Computed values

K2Mg5Sn3 in I4/mmm | r2SCAN + SOC (remark: The undoped crystal's own electrons and holes change the coefficient by 10 μV/K or more up to 10²¹ per cm³ at 300 K, up to 10²¹ at 600 K and up to 10²¹ at 900 K, and the second set's often at heavier doping and lower temperature too. Those values, of which some even have their sign reversed, hang on the overlap, and on giving electrons and holes the same relaxation time. r2SCAN can close a real gap. HSE06 gives these bands no gap) | Seebeck coefficient S of the undoped material at 600 K: -29 μV K⁻¹ | Seebeck coefficient S of the undoped material at 900 K: -46 μV K⁻¹
HfTi2Ni3PdAs4 in Pm, No. 6 | HSE06 + SOC | Seebeck coeff. (intrinsic, 3rd most conductive direction, 300 K): -5 μV K⁻¹ | Seebeck coeff. (intrinsic, 3rd most conductive direction, 600 K): -24 μV K⁻¹ | Seebeck coeff. (intrinsic, 3rd most conductive direction, 900 K): -43 μV K⁻¹
CrB-type niobium monoboride | HSE06 + SOC | Seebeck coefficient S of the undoped material at 300 K: -11 μV K⁻¹ | Seebeck coefficient S of the undoped material at 600 K: -21 μV K⁻¹ | Seebeck coefficient S of the undoped material at 900 K: -29 μV K⁻¹
Mo2Se3S in P-6m2, No. 187 | r2SCAN + SOC (remark: The undoped crystal's own electrons and holes change the coefficient by 10 μV/K or more up to 10¹⁹ per cm³ at 600 K and up to 10¹⁹ at 900 K, and the second set's often at heavier doping and lower temperature too. Those values, of which some even have their sign reversed, hang on the gap, and on giving electrons and holes the same relaxation time. r2SCAN usually makes a gap too narrow) | thermopower S (undoped, a direction, 300 K): -299 μV K⁻¹ | thermopower S (undoped, a direction, 600 K): -146 μV K⁻¹ | thermopower S (undoped, a direction, 900 K): -79 μV K⁻¹
GeSbTe3 in R-3, No. 148 | r2SCAN + SOC (remark: The undoped crystal's own electrons and holes change the coefficient by 10 μV/K or more up to 10¹⁸ per cm³ at 300 K, up to 10¹⁹ at 600 K and up to 10²⁰ at 900 K, and the second set's often at heavier doping and lower temperature too. Those values, of which some even have their sign reversed, hang on the gap, and on giving electrons and holes the same relaxation time. r2SCAN usually makes a gap too narrow. HSE06 gives these bands a gap of 0.34 eV) | thermopower S (undoped, a direction, 300 K): -285 μV K⁻¹ | thermopower S (undoped, a direction, 600 K): -137 μV K⁻¹ | thermopower S (undoped, a direction, 900 K): -97 μV K⁻¹ | thermoelectric power of the undoped crystal parallel to the c axis at 300 K: 56 μV K⁻¹ | thermoelectric power of the undoped crystal parallel to the c axis at 600 K: 100 μV K⁻¹ | thermoelectric power of the undoped crystal parallel to the c axis at 900 K: 86 μV K⁻¹
GaAlSb2 in R3m | HSE06 + SOC | Seebeck coefficient S of the undoped material at 600 K: -390 μV K⁻¹ | Seebeck coefficient S of the undoped material at 900 K: -252 μV K⁻¹
YScN2 in R-3m, No. 166 | HSE06 + SOC | thermopower S (undoped, a direction, 600 K): -304 μV K⁻¹ | thermopower S (undoped, a direction, 900 K): -204 μV K⁻¹ | thermoelectric power of the undoped crystal parallel to the c axis at 600 K: -327 μV K⁻¹ | thermoelectric power of the undoped crystal parallel to the c axis at 900 K: -228 μV K⁻¹
Bi4O7 in P-1 | r2SCAN + SOC (remark: The undoped crystal's own electrons and holes change the coefficient by 10 μV/K or more up to 10¹⁸ per cm³ at 900 K, and the second set's often at heavier doping and lower temperature too. Those values hang on the gap, and on giving electrons and holes the same relaxation time. r2SCAN usually makes a gap too narrow. HSE06 gives these bands a gap of 2.14 eV) | Seebeck coefficient S of the undoped material at 900 K: -494 μV K⁻¹